Simulation summary

Formula & Space group & Case & Theory & Result \\
\hline
Sc5RuPd4 & P4/mmm & - & OFR2 & electronic density of states near the Fermi level (within about 0.4 eV) 0.556 states/eV per atom \\
epsilon-FeSi-type nickel monosilicide & - & - & HISS & electronic density of states near the Fermi level (within about 0.4 eV) 0.228 states/eV per atom \\
TiSn3Se8 & P2/m & +1.2% uniaxial strain along [100] & r2SCAN+D3(BJ) & electronic density of states near the Fermi level (within about 0.4 eV) 0.238 states/eV per atom; strain energy 1.084 meV per atom; σ_uniaxial (tensile > 0) 1.098 GPa \\
W10AgAu & C2/m & - & DFT (LDA) & electronic density of states near the Fermi level (within about 0.4 eV) 0.675 states/eV per atom \\